DFT results

TM run on Sc₆TeO₁₂ (space group #148), at 12 GPa finished: median energy of the optical transitions = 8.530 eV